Calculated properties

Task: estimate the DFT (PBEsol) result for ZnK2RbCsSb2 in #160.
Answer: unit-cell volume (hexagonal axes) 955.3 Å³ and number of formula units Z 3

Task: estimate the DFT (r2SCAN) result for PmMg14SnBi9 in P-1.
Answer: unit-cell volume (Z = 1) 772.5 Å³

Q: What does DFT (LDA) give for CdCs2Se2O6 in #166?
A: The unit cell volume (hexagonal axes, Z = 3) is 577.7 Å³.

Q: What does DFT (r2SCAN) give for HgZnCd6Se8 in #1?
A: The cell volume V is 450.6 Å³, the number of atoms in the cell is 16 and the volume per atom is 28.16 Å³.

Q: What does PET-OMAD-S (machine-learned potential) give for Nb4Ta2CN5 in #12?
A: The unit cell volume is 252.1 Å³ and the number of formula units Z is 2.

Q: What does r2SCAN+rVV10 give for GaPSe2S2 in #16?
A: The unit-cell volume (Z = 2) is 321.1 Å³.

Q: What does DFT (r2SCAN) give for lutetium cobalt oxide perovskite?
A: The unit cell volume is 198.2 Å³, the number of formula units Z is 4 and the volume per atom is 9.910 Å³.

Task: estimate the rVV10 result for SnTiS4 in #156.
Answer: unit cell volume 131.4 Å³, number of atoms in the cell 6 and volume per atom 21.90 Å³